Simulation summary

D022-Ga3Ti (I4/mmm, no. 139)
functional: PBEsol
unit cell volume: 121.7 Å³
number of atoms in the cell: 8
volume per atom: 15.21 Å³

HfN2TiV2 (Pm, no. 6)
functional: SevenNet-l3i5 (machine-learned potential)
remark: doubtful: it relaxed to a cell whose proportions differ from the given one's by over 8%
unit cell volume: 72.64 Å³
number of formula units Z: 1

MoO4Zr (I41/amd, no. 141)
functional: r2SCAN+U
unit cell volume: 252.7 Å³
number of formula units Z: 4

Mg2Pd3Sb (P-3m1, no. 164)
functional: HSEsol
unit cell volume: 96.64 Å³
number of formula units Z: 1

CdTe7Zn6 (R3m, no. 160)
functional: Stillinger-Weber (force field)
unit cell volume (hexagonal axes, Z = 3): 1224 Å³
volume per atom: 29.14 Å³

Cs2O3Po (P63, no. 173)
functional: r2SCAN
unit cell volume (12 atoms): 325.2 Å³

MoNb5Ti2 (I4/mmm, no. 139)
functional: r2SCAN
unit cell volume (16 atoms): 278.8 Å³
volume per atom: 17.43 Å³

Br5GaNa4 (C2/m, no. 12)
functional: HSE06
unit cell volume: 559.9 Å³
number of formula units Z: 2
volume per atom: 27.99 Å³

AlHf2N3 (Immm, no. 71)
functional: HISS
unit cell volume (Z = 2): 126.3 Å³
volume per atom: 10.52 Å³

IrNi6 (C2/c, no. 15)
functional: r2SCAN
unit cell volume (Z = 8): 625.5 Å³

Ag2AsCuS4 (Pc, no. 7)
functional: r2SCAN+rVV10
unit cell volume (Z = 2): 330.6 Å³
volume per atom: 20.66 Å³

Mg2PdZnGa (P21/m)
functional: r2SCAN
unit cell volume: 169.6 Å³
number of formula units Z: 2